At the PET-OMat-S+D3(BJ) (machine-learned potential) level, AgMn2GaSe4 (I-42m) (remark: not the ground state) shows a conventional cell volume of 391.7 Å³ and a number of formula units Z of 2.
At the DFT (PBEsol) level, delafossite AgInO2 (R-3m) shows a conventional cell volume (hexagonal axes, 12 atoms) of 175.7 Å³.